First-principles data

formula & space group & case & theory & real part of the film's complex refractive index at 193 nm & extinction coefficient k of the film at 193 nm \\
\hline
ThCN & C2/m & gap: G0W0, wavelength: 193, period: 100, width: 30, height: 150 & r²SCAN with the gap of G₀W₀@r²SCAN, with independent particles & 2.28 & 1.83 \\